First-principles data

Within r²SCAN, for the best-conducting or the mean polarisation, tetragonal BaMg₄Cd₂ (space group P4₂/mnm) is found to have an E_pl of the lowest plasmon mode (best-conducting or average polarization) of 8.81 eV.
Within r²SCAN, tetragonal BaIr₂GaGe (space group I4mm) is found to have a bulk modulus B of 76 GPa.
Within r²SCAN, tetragonal Sc₆MgSn (space group P4/mmm) is found to have a logarithmic derivative of the magnetic moment with respect to volume of 0.45 and an inverse volume compressibility of 60.1 GPa.
monoclinic Na₃PaGe₂S₆ (space group C2/m) was studied in r²SCAN+SOC, where its energy separation of the spin-split valence bands equals 0.00 meV, its coefficient α of the SOC-induced valence-band spin splitting equals 0.00 eV Å, its spin splitting Δ_CB equals 0.00 meV and its conduction band spin splitting parameter α_c equals 0.00 eV Å.
tetragonal Zr₄InGe (space group P4/mcc) was studied in r²SCAN, where its ħω_p (intraband, unscreened) equals 3.21 eV, its smallest principal value of unscreened ħω_p equals 2.85 eV, its first (lowest) plasmon energy equals 15.88 eV, its solar absorptance of an opaque sample equals 45 %, its luminous transmittance of a 10 nm thick film equals 27 % and its hyperbolic bandwidth equals 0.00 eV.
Within r²SCAN, Sr2Rh5Ga4 (space group Fmmm) is found to have a stiffness coefficient c11 of 186 GPa, a stiffness coefficient c12 of 54.4 GPa, a stiffness coefficient c13 of 97.4 GPa, a stiffness coefficient c22 of 135 GPa, a stiffness coefficient c23 of 88.6 GPa and a stiffness coefficient c33 of 170 GPa.
Pb2SeS (space group R-3m) was studied in r²SCAN+rVV10, where its absolute value of the nuclear quadrupole coupling constant of sulfur equals 1.36 MHz and its highest NQR transition frequency for S equals 0.679 MHz.
Pd7InTe2 (space group I4/mmm) was studied in r²SCAN, where its reflectance at a wavelength of 450 nm equals 52 %, its reflectance at a wavelength of 550 nm equals 59 %, its reflectance at a wavelength of 633 nm equals 66 % and its reflectance at a wavelength of 650 nm equals 67 %.
orthorhombic Sr₅Au₆ (space group Cmmm) was studied in r²SCAN, where its calculated E_g^SOC equals 0.00 eV.
Within GGA-PBEsol, orthorhombic AlNbO₄ (space group Pnc2) is found to have a volume of 10.1 Å³/atom.
orthorhombic La₂Mg₄PdAu (space group Amm2) was studied in r²SCAN, where its mean Bader effective charge Q_B of La equals 1.18 e, its mean Bader effective charge Q_B of Mg equals 0.94 e, its mean Bader effective charge Q_B of Pd equals -3.12 e and its mean Bader effective charge Q_B of Au equals -3.01 e.
Cc Cu2GeSe3(010) on Fm-3m HgF2(110) was studied in r²SCAN+rVV10, where its work of separation equals 1.44 J/m2 and its shortest distance across the interface equals 1.81 Å.
Within band alignment in G0W0 (on r²SCAN's bands), the (102) surface of Cd4TeSeS2 (space group I-4) is found to have a surface quasiparticle ionisation energy (IE) from G_0W_0 of 6.77 eV and an electron affinity χ of the lowest-energy surface from G_0W_0 of 4.89 eV.
Free holes in triclinic ZnIn₃AsSe₄ (space group P1) was studied in r²SCAN+SOC, where its maximum power factor per unit relaxation time (PF/τ) at 300 K equals 7.2 ×10¹⁰ W/(m K² s), its maximum power factor per unit relaxation time (PF/τ) at 600 K equals 24 ×10¹⁰ W/(m K² s) and its maximum power factor per unit relaxation time (PF/τ) at 900 K equals 42 ×10¹⁰ W/(m K² s).
orthorhombic Hg₄S₃Te (space group Amm2) (in the Cd₄S₃Te lattice) was studied in Stillinger-Weber (force field), where its lowest ω_opt(Γ) (< 0 if imaginary) equals 45.52 cm-1.
Within GGA-PBEsol, orthorhombic MnFePt₂Ni₄ (space group Pmm2) is found to have a formation energy from the elements of -0.15 eV per atom.